Computed values

According to r2SCAN, La$_2$Pt$_3$Zn$_5$ (No. 72) has a volume-normalized absorption cross section of a small nanosphere in water (400–700 nm) of 22 μm²/μm³ and a volume-normalized absorption cross section of a small nanosphere in water (700–1350 nm) of 4.8 μm²/μm³. According to r2SCAN+U, Ba$_2$ScMoO$_6$ (No. 139) has a magnitude of the Sc quadrupole coupling constant of 10.8 MHz, a highest NQR transition frequency for Sc of 2.31 MHz, an electric field gradient V$_{zz}$ at Mo of 5.57 ×10²¹ V/m², a quadrupole asymmetry parameter for molybdenum of 0.00, a magnitude of the Mo quadrupole coupling constant of 2.96 MHz and a highest NQR transition frequency for Mo of 0.889 MHz.